DFT results

* CoIn2SnO6 (R3): r²SCAN+U largest on-site spin moment (sphere-integrated) 2.61 Bohr magnetons
* La2YCo2B2N3 (I4/mmm): r2SCAN imaginary part of the interband dielectric function at 3 eV 8.8, imaginary part of the interband dielectric function at 5 eV 5.8
* Cu4ZnFeGe2S8 (Amm2), absolute temperature 300 K: r2SCAN phonon thermal conductivity (κ_ph) 8.9 W/(m·K), isotope-pure lattice thermal conductivity (LTC) 9.0 W/(m·K), lattice thermal conductivity of a polycrystal with 100 nm grains 3.7 W/(m·K), lattice component of thermal diffusivity 4.4 mm²/s, volumetric heat capacity at constant volume 2.02 MJ/(m³ K), heat-capacity-weighted anharmonic linewidth (% of frequency) 2.4
* (In2O3)0.398(SiO2)0.438(Ga2O3)0.164 glass: r²SCAN+rVV10 (remark: a learned potential made the glass) material density 5.291 g/cm³, Young's modulus E 101.782 GPa, mean coordination of the cations 5.004, average bond length 1.986 Å, energy of formation -2.187 eV atom⁻¹